Computed values

## K2GeAs2 (Ibam), aluminum dopant on a germanium site (AlGe), defect formation energy minimized over growth conditions
r2SCAN+rVV10 with HSE06 band edges results
remark: further charges may be stable
formation energy (EF = Eg/2): 0.15 eV

## garnet-type Ca3In2Si3O12, silicon vacancy defect (VSi), defect formation energy minimized over growth conditions
r2SCAN with HSE06 band edges results
remark: further charges may be stable
formation energy (EF = Eg/2): 6.31 eV

## CdZn4Se5 (R3m), Se on Cd's site, in the growth that favours it most
r2SCAN with HSE06 band edges results
formation energy (EF = Eg/2): 1.23 eV

## SrSiO3 (P-1), lithium dopant on a strontium site (LiSr), 2i site, fractional coordinates 0.41, 0.77, 0.35, growth regime where this defect forms most readily
r2SCAN with HSE06 band edges results
remark: further charges may be stable
formation energy (EF = Eg/2): 0.48 eV

## FeGa3 (P4_2/mnm), germanium dopant on a gallium site (GeGa), Wyckoff position 8j (0.34, 0.34, 0.26), chemical potential limit giving the lowest defect formation energy
r2SCAN with HSE06 band edges results
formation energy (EF = Eg/2): 0.04 eV

## PbSb2O6-type CaSb2O6 (P-31m), Sb vacancy, in the growth that favours it most
r2SCAN with HSE06 band edges results
formation energy (EF = Eg/2): 9.16 eV

## CaMg2As2 (P-3m1), C on As's site, in the growth that favours it most
r2SCAN with HSE06 band edges results
remark: further charges may be stable
formation energy (EF = Eg/2): 1.63 eV

## Be(H2PO2)2 (P4_12_12), hydrogen vacancy defect (VH), 8b site (0.01, 0.16, 0.19), in equilibrium with the compound's decomposition products
r2SCAN+rVV10 with HSE06 band edges results
formation energy (EF = Eg/2): 1.65 eV

## Cu2HgGeTe2Se2 (C2), lanthanum dopant on a mercury site (LaHg), defect formation energy minimized over growth conditions
r2SCAN+rVV10 with HSE06 band edges results
formation energy (EF = Eg/2): 1.81 eV

## Pb2SmAl3O8 (Pn-3m), interstitial H, in the growth that favours it most
r2SCAN with HSE06 band edges results
remark: further charges may be stable; The perfect crystal gains by a distortion that a defect or a carrier set off in another calculation, so it is probably unstable at 0 K, and these numbers are for the undistorted form
formation energy (EF = Eg/2): 0.65 eV

## Cd2GeSiP4 (I-4), antimony dopant on a germanium site (SbGe), defect formation energy minimized over growth conditions
r2SCAN with HSE06 band edges results
formation energy (EF = Eg/2): 1.23 eV

## BaGe2P2 (P4_2mc), oxygen dopant on a phosphorus site (OP), defect formation energy minimized over growth conditions
r2SCAN with HSE06 band edges results
formation energy (EF = Eg/2): 2.05 eV

## CuHgSeBr (Pmma), Cu on Hg's site, site 2f at 0.25 0.5 0.72, in equilibrium with the phases into which the crystal would decompose
r2SCAN+rVV10 with HSE06 band edges results
formation energy (EF = Eg/2): 0.29 eV

## CaTi2O5 (Pbam), titanium vacancy defect (VTi), 4e site at (0, 0, 0.24), most favorable growth conditions for the defect
r2SCAN with HSE06 band edges results
remark: further charges may be stable
formation energy (EF = Eg/2): 4.82 eV

## ScInS2 (R-3m), Ni on Sc's site, in the growth that favours it most
r2SCAN with HSE06 band edges results
remark: further charges may be stable
formation energy (EF = Eg/2): 1.47 eV

## Be2Si2AsP3 (C2), C on As's site, in the growth that favours it most
r2SCAN with HSE06 band edges results
formation energy (EF = Eg/2): 1.69 eV

## Li3HoSb2 (P-3m1), native antimony interstitial (Sb_i), defect formation energy minimized over growth conditions
r2SCAN with HSE06 band edges results
remark: further charges may be stable
formation energy (EF = Eg/2): 3.42 eV

## orthorhombic MgSiN2 (Pna2_1), antisite silicon on the magnesium sublattice (SiMg), defect formation energy minimized over growth conditions
r2SCAN with HSE06 band edges results
formation energy (EF = Eg/2): 1.64 eV

## BeO (P4_2/mnm), chlorine dopant on an oxygen site (ClO), defect formation energy minimized over growth conditions
r2SCAN with HSE06 band edges results
formation energy (EF = Eg/2): 2.69 eV